## hexagonal RaGa2 (P6/mmm)
r2SCAN results
R at λ = 450 nm: 49 %
R at λ = 550 nm: 40 %
R at λ = 633 nm: 33 %
R at λ = 650 nm: 34 %

## Ta4GeC2As (P-6m2)
r2SCAN results
R at λ = 450 nm: 49 %
R at λ = 550 nm: 52 %
R at λ = 633 nm: 60 %
R at λ = 650 nm: 60 %

## Co2Ga3 (P-3m1)
r2SCAN results
R at λ = 450 nm: 39 %
R at λ = 550 nm: 38 %
R at λ = 633 nm: 41 %
R at λ = 650 nm: 43 %

## monoclinic Sc4BBr5 (C2/m)
r2SCAN results
R at λ = 450 nm: 17 %
R at λ = 550 nm: 22 %
R at λ = 633 nm: 28 %
R at λ = 650 nm: 30 %

## γ′-Ni3Al (Pm-3m)
r2SCAN results
R at λ = 450 nm: 61 %
R at λ = 550 nm: 66 %
R at λ = 633 nm: 67 %
R at λ = 650 nm: 68 %

## tetragonal CaPdGaGe2 (I-4m2)
r2SCAN results
R at λ = 450 nm: 51 %
R at λ = 550 nm: 51 %
R at λ = 633 nm: 51 %
R at λ = 650 nm: 50 %

## NiAs-type IrSn
r2SCAN results
R at λ = 450 nm: 50 %
R at λ = 550 nm: 54 %
R at λ = 633 nm: 58 %
R at λ = 650 nm: 59 %

## tetragonal PdPt12Sn3 (P4/mmm)
r2SCAN results
R at λ = 450 nm: 59 %
R at λ = 550 nm: 60 %
R at λ = 633 nm: 60 %
R at λ = 650 nm: 60 %

## rhombohedral Ba2Au15In2 (R-3m)
r2SCAN results
R at λ = 450 nm: 49 %
R at λ = 550 nm: 60 %
R at λ = 633 nm: 68 %
R at λ = 650 nm: 69 %

## orthorhombic Sc5Pt4Si6 (Immm)
r2SCAN results
R at λ = 450 nm: 47 %
R at λ = 550 nm: 47 %
R at λ = 633 nm: 47 %
R at λ = 650 nm: 47 %

## Ba2AuP2 (C2/m)
r²SCAN+rVV10 results
R at λ = 450 nm: 39 %
R at λ = 550 nm: 36 %
R at λ = 633 nm: 37 %
R at λ = 650 nm: 37 %

## orthorhombic CaPtZn2Ge (Imm2)
r2SCAN results
R at λ = 450 nm: 44 %
R at λ = 550 nm: 57 %
R at λ = 633 nm: 66 %
R at λ = 650 nm: 66 %